Formula  Symmetry  Case  Method  Result  experiment
CsNaTe3Th  Cmcm  element: Cs  PBEsol, harmonic  upper bound over lower bound of the lowest phononic bandgap from DFT-PBEsol (taken as 1 without a gap) 1.17; PBEsol zero-point energy 17.7 meV per atom; S_vib (298 K, PBEsol) 295.8 J/(mol K); PBEsol cesium phonon band center 46 1/cm; PBEsol ⟨F⟩ of Cs 19 N/m; DFT-PBEsol per-axis ⟨u²⟩^(1/2) of Cs at T = 0 K 0.0549 Å  -
rhombohedral BaO3Ti  -  -  PBEsol, harmonic  upper bound over lower bound of the lowest phononic bandgap from DFT-PBEsol (taken as 1 without a gap) 1.11; PBEsol zero-point energy 58.1 meV per atom; S_vib (298 K, PBEsol) 108.0 J/(mol K)  BaO3Ti (P4mm): standard entropy 107.9 J/(mol K) (298 K)
rock-salt CNb  Fm-3m  element: Nb  PBEsol, harmonic  upper bound over lower bound of the lowest phononic bandgap from DFT-PBEsol (taken as 1 without a gap) 2.23; PBEsol zero-point energy 72.1 meV per atom; S_vib (298 K, PBEsol) 34.8 J/(mol K); constant-volume heat capacity at 298 K (PBEsol, harmonic approximation) 36.6 J/(mol K); PBEsol niobium phonon band center 195 1/cm; DFT-PBEsol per-axis ⟨u²⟩^(1/2) of Nb at T = 298 K 0.051 Å  standard entropy 35.4 J/(mol K) (298 K), heat capacity 36.8 J/(mol K) (298 K)
AlGeRe  I4mm  element: Ge  PBEsol, harmonic  upper bound over lower bound of the lowest phononic bandgap from DFT-PBEsol (taken as 1 without a gap) 1.07; PBEsol zero-point energy 41.8 meV per atom; S_vib (298 K, PBEsol) 78.9 J/(mol K); PBEsol germanium phonon band center 203 1/cm; PBEsol ⟨F⟩ of Ge 192 N/m; DFT-PBEsol per-axis ⟨u²⟩^(1/2) of Ge at T = 0 K 0.0353 Å  -